When the MgB₂S₄O₁₆ (201̄) surface (C2/c, no. 15) (terminated by 2 O over O) is calculated with r2SCAN, the surface energy is 0.4 J/m².
When the Rb₂Se₅ (001) surface (P2₁2₁2₁, no. 19) (terminated by Rb over Se) is calculated with r2SCAN+rVV10, the surface energy is 0.3 J/m².
When the Cs₄BeBi₂ (101̄7) surface (R3̄m, no. 166) is calculated with r2SCAN+rVV10, the surface energy is 0.2 J/m².
When the Rb₂Pt₃S₄ (110) surface (Fmmm, no. 69) (t_film = 11.0 Å) is calculated with HSE06 (remark: doubtful: it includes the strain energy of another functional's geometry), the surface energy is 1.0 J/m².
We ran r2SCAN on the NiAs-type iron monoantimonide (0001) surface (terminated by a half layer of Fe over Sb) and found that its surface energy is 1.2 J/m².
When the BaNd₂NiO₅ (100) surface (Immm, no. 71) (terminated by BaNd₂NiO₅ over BaNd₂NiO₅) is calculated with r2SCAN+U, the surface energy is 1.3 J/m².
We ran r2SCAN+rVV10 on the PtInSn (110) surface (F4̄3m, no. 216) and found that its surface energy is 1.1 J/m².
When the Sr₂Pt (331) surface (Fm3̄m, no. 225) is calculated with r2SCAN+rVV10, the surface energy is 0.7 J/m².
We ran LDA on the Cu₇Al₃ (110) surface (C2/m, no. 12) (t_film = 3.6 Å) (remark: doubtful: it includes the strain energy of another functional's geometry) and found that its surface energy is 1.8 J/m².
When the (0001) surface of CaMgCdP2 (P3m1) is calculated with r2SCAN, the surface energy is 0.7 J/m².
We ran r2SCAN on the (01-12) surface of DyMo6S8 (R-3) (ending in S over half a plane of S and Mo) and found that its surface energy is 0.7 J/m².
When the orthorhombic sodium tantalate (010) surface (Pnma, no. 62) is calculated with r2SCAN (remark: may be polar), the surface energy is 1.8 J/m².